Simulation summary

| Crystal | Symmetry | Functional | Result |
|---|---|---|---|
| HgLiP | F4̄3m, cubic | PBE+D3(BJ) | volume of the conventional unit cell (12 atoms) 223.7 Å³ |
| TiHfZrSr₃O₉ | Amm2, orthorhombic | PET-OMAD-S (machine-learned potential) | volume of the conventional unit cell 396.6 Å³; number of formula units Z 2 |